Calculated properties

[r2SCAN+rVV10] Sn0.889Hf0.111Se2 in P-3m1, random alloy: average tin–selenium nearest-neighbour (NN) separation = 2.71 Å, average hafnium–selenium nearest-neighbour (NN) separation = 2.69 Å
[r²SCAN] AlCuHg2S4 in I-42m, at the lattice parameters of CuHg2AlSe4: lowest optical phonon frequency at Γ (imaginary shown as negative) = 30.91 cm^-1
[HSE] HMnO5P in P-1: max. abs. magnetic moment per Mn atom (within atomic spheres) = 2.62 Bohr magnetons
[MS2] rock-salt GaN in Fm-3m, -3% biaxial strain in the (111) plane: strain energy = 36.21 meV atom⁻¹, average in-plane stress (tensile positive) = -20.94 GPa
[r2SCAN+rVV10] C4H16In2N2Sb2Se7 in C2/c: E_hull = 27 meV atom⁻¹, cohesive energy = 3.57 eV per atom, crystallographic density D_x = 3.62 g/cm^3, formation energy with SOC = -0.311 eV per atom
[AM05] CsCuSe in Cmcm (remark: doubtful: it relaxed to a cell whose proportions differ from the given one's by over 8%): calculated direct band gap = 1.567 eV
[r²SCAN] Ge2NRu2Sr2 in C2/m: electronic density of states at the Fermi level N(E_F) = 0.40 per eV per atom
[r²SCAN] Ir2La6NiRh in R3: real permittivity ε′ at 633 nm = 3.3, dielectric loss factor ε″ at 633 nm wavelength = 16
[r²SCAN] Rb2U2O7 in P21/c: average volume of rubidium atoms by Bader partitioning = 25.7 Å³, average volume of uranium atoms by Bader partitioning = 14.9 Å³, average volume of oxygen atoms by Bader partitioning = 16.4 Å³
[GGA-PBEsol] L21 AlNbRu2, +0.8% uniaxial deformation along [001]: lowest optical phonon frequency at Γ (imaginary shown as negative) = 199.3 cm^-1
[HSE06 + spin-orbit coupling] BaCuLaSe3 in Cmcm: intrinsic conductivity normalised by the relaxation time τ at 900 K = 4.7e-05 ×10¹⁸ per Ω m s
[r2SCAN with HSE06 band edges] sarabauite (CaO10S6Sb10), lanthanum atom occupying a calcium lattice site (La_Ca), defect formation energy minimized over growth conditions (remark: further charges may be stable; The perfect crystal gains by a distortion that a defect or a carrier set off in another calculation, so it is probably unstable at 0 K, and these numbers are for the undistorted form): formation energy for E_F in the middle of the band gap = -0.04 eV
[r²SCAN] CaCu3Si2 in C2/m: hyperbolic window width = 0.00 eV, average imaginary part of the interband relative permittivity (800–2500 nm) = 31
[r²SCAN] C4NbScTa2 in P2/m: average QTAIM charge of Sc = 1.71 e, average QTAIM charge of Ta = 2.06 e, average QTAIM charge of Nb = 1.87 e, average QTAIM charge of C = -1.92 e
[r2SCAN+rVV10] BiIn2La2Sb3(11-1) surface in Pm: E_surf = 0.8 J m-2
[r²SCAN] Cu2SnY2 in P4/mbm: electric field gradient V_zz at Y = -5.01 ×10²¹ V/m², Y quadrupolar asymmetry parameter η_Q = 0.41, electric field gradient V_zz at Cu = -3.42 ×10²¹ V/m², Cu quadrupolar asymmetry parameter η_Q = 0.51, magnitude of e²qQ/h at the Cu site = 18.2 MHz, highest nuclear quadrupole resonance frequency of copper = 9.48 MHz